Within r²SCAN, Hf2ZrPt4Sb4 [I-42m] is found to have a ΔE(VB1–VB2) of 0.01 eV.
Within r²SCAN, BaInPdSi₂ [I4mm] is found to have an imaginary part of the interband dielectric function at 0.5 eV of 131, an imaginary part of the interband dielectric function at 0.75 eV of 80, an imaginary part of the interband dielectric function at 1 eV of 42, an imaginary part of the interband dielectric function at 1.25 eV of 23, an imaginary part of the interband dielectric function at 1.5 eV of 13 and an imaginary part of the interband dielectric function at 2 eV of 9.1.